Calculated properties

Within r²SCAN, BaSrHf2O6 (I-42m) is found to have a maximum clamped-ion Pockels coefficient of 0.15 pm/V.